{"formula": "Co3Ge", "sg": "P6_3/mmc, no. 194", "xc": "r2SCAN+SOC", "m_L(Co) with spins along the c direction [Bohr magnetons]": 0.051, "Co orbital moment for magnetization along the a axis [Bohr magnetons]": 0.072}
{"formula": "Y5CoRh4", "sg": "P4/mmm, no. 123", "xc": "r2SCAN+SOC", "m_L(Co) with spins along the c direction [Bohr magnetons]": 0.051, "Co orbital moment for magnetization along the a axis [Bohr magnetons]": 0.054}
{"formula": "K4MnO4", "sg": "P-1, no. 2", "xc": "r2SCAN+SOC", "Mn orbital moment for magnetization along [1 0 −0.14] [Bohr magnetons]": -0.029}
{"formula": "ZrCoAs2", "sg": "P4/nmm, no. 129", "xc": "r2SCAN+SOC", "m_L(Co) with spins along the c direction [Bohr magnetons]": 0.040}
{"formula": "Zr3Co2Zn", "sg": "P4/mmm, no. 123", "xc": "r2SCAN+SOC", "m_L(Co) with spins along the c direction [Bohr magnetons]": 0.053, "Co orbital moment for magnetization along the a axis [Bohr magnetons]": 0.053}
{"formula": "FeCoPd4", "sg": "P4/mmm, no. 123", "xc": "r2SCAN+SOC", "m_L(Co) with spins along the c direction [Bohr magnetons]": 0.105, "Co orbital moment for magnetization along the a axis [Bohr magnetons]": 0.074}
{"formula": "VCrIrPt", "sg": "Pmmm, no. 47", "xc": "r2SCAN+SOC", "V orbital moment for magnetization along the b axis [Bohr magnetons]": -0.007, "Cr orbital moment for magnetization along the b axis [Bohr magnetons]": 0.048, "Pt orbital moment for magnetization along the b axis [Bohr magnetons]": -0.005, "m_L(V) with spins along the c direction [Bohr magnetons]": -0.019, "m_L(Cr) with spins along the c direction [Bohr magnetons]": 0.035}
{"formula": "Mg2VNi9", "sg": "P4/mmm, no. 123", "xc": "r2SCAN+SOC", "m_L(V) with spins along the c direction [Bohr magnetons]": -0.003, "V orbital moment for magnetization along the a axis [Bohr magnetons]": -0.001}
{"formula": "FeNi2Pd9", "sg": "P4/mmm, no. 123", "xc": "r2SCAN+SOC", "m_L(Fe) with spins along the c direction [Bohr magnetons]": 0.054, "m_L(Ni) with spins along the c direction [Bohr magnetons]": 0.093, "Fe orbital moment for magnetization along the a axis [Bohr magnetons]": 0.052, "Ni orbital moment for magnetization along the a axis [Bohr magnetons]": 0.092}
{"formula": "CrNiAs", "sg": "Pnma, no. 62", "xc": "r2SCAN+SOC", "Ni orbital moment for magnetization along the b axis [Bohr magnetons]": 0.010, "Ni orbital moment for magnetization along the a axis [Bohr magnetons]": 0.010, "As orbital moment for magnetization along the a axis [Bohr magnetons]": 0.002}
{"formula": "FeRh4Ir4", "sg": "I4/mmm, no. 139", "xc": "r2SCAN+SOC", "m_L(Fe) with spins along the c direction [Bohr magnetons]": 0.085, "m_L(Rh) with spins along the c direction [Bohr magnetons]": 0.003, "Fe orbital moment for magnetization along the a axis [Bohr magnetons]": 0.090, "Rh orbital moment for magnetization along the a axis [Bohr magnetons]": -0.001}
{"formula": "ScCoIn2", "sg": "Cmcm, no. 63", "xc": "r2SCAN+SOC", "Co orbital moment for magnetization along the a axis [Bohr magnetons]": 0.061}
{"formula": "CoRuRh6", "sg": "P4/mmm, no. 123", "xc": "r2SCAN+SOC", "m_L(Co) with spins along the c direction [Bohr magnetons]": 0.070, "Co orbital moment for magnetization along the a axis [Bohr magnetons]": 0.085}
{"formula": "Cr2Pt9Sb", "sg": "P4/mmm, no. 123", "xc": "r2SCAN+SOC", "m_L(Cr) with spins along the c direction [Bohr magnetons]": 0.122, "Cr orbital moment for magnetization along the a axis [Bohr magnetons]": 0.127}
{"formula": "Sc3MnNi2", "sg": "P4/mmm, no. 123", "xc": "r2SCAN+SOC", "m_L(Ni) with spins along the c direction [Bohr magnetons]": 0.009}
{"formula": "VNi6Ge", "sg": "P4/mmm, no. 123", "xc": "r2SCAN+SOC", "m_L(V) with spins along the c direction [Bohr magnetons]": -0.005, "V orbital moment for magnetization along the a axis [Bohr magnetons]": -0.003}
{"formula": "CoRhGa2", "sg": "P4/mmm, no. 123", "xc": "r2SCAN+SOC", "m_L(Co) with spins along the c direction [Bohr magnetons]": 0.047, "Co orbital moment for magnetization along the a axis [Bohr magnetons]": 0.047}
{"formula": "HfV2Fe9", "sg": "R-3m, no. 166", "xc": "r2SCAN+SOC", "m_L(Hf) with spins along the c direction [Bohr magnetons]": -0.024, "m_L(V) with spins along the c direction [Bohr magnetons]": -0.049, "V orbital moment for magnetization along the a axis [Bohr magnetons]": -0.052}
{"formula": "Ni2In-type MnCoSi", "sg": "P63/mmc", "xc": "r2SCAN+SOC", "Co orbital moment for magnetization along the a axis [Bohr magnetons]": 0.031}
{"formula": "MgCoNiAl", "sg": "F-43m", "xc": "r2SCAN+SOC", "m_L(Co) with spins along the c direction [Bohr magnetons]": 0.040}
{"formula": "TaMnNi2", "sg": "P4/mmm", "xc": "r2SCAN+SOC", "m_L(Ta) with spins along the c direction [Bohr magnetons]": -0.045, "m_L(Ni) with spins along the c direction [Bohr magnetons]": 0.013, "Ta orbital moment for magnetization along the a axis [Bohr magnetons]": -0.035, "Ni orbital moment for magnetization along the a axis [Bohr magnetons]": 0.008}
{"formula": "NbVCrFe", "sg": "F-43m, no. 216", "xc": "r2SCAN+SOC", "Nb orbital moment for magnetization along the a axis [Bohr magnetons]": -0.014, "V orbital moment for magnetization along the a axis [Bohr magnetons]": -0.032, "Cr orbital moment for magnetization along the a axis [Bohr magnetons]": -0.008, "Fe orbital moment for magnetization along the a axis [Bohr magnetons]": 0.037}
{"formula": "FeCoRhGa", "sg": "F-43m, no. 216", "xc": "r2SCAN+SOC", "Fe orbital moment for magnetization along the a axis [Bohr magnetons]": 0.046, "Co orbital moment for magnetization along the a axis [Bohr magnetons]": 0.042, "Rh orbital moment for magnetization along the a axis [Bohr magnetons]": 0.016}
{"formula": "MnRhIr6", "sg": "P4/mmm, no. 123", "xc": "r2SCAN+SOC", "m_L(Mn) with spins along the c direction [Bohr magnetons]": 0.080, "Mn orbital moment for magnetization along the a axis [Bohr magnetons]": 0.099}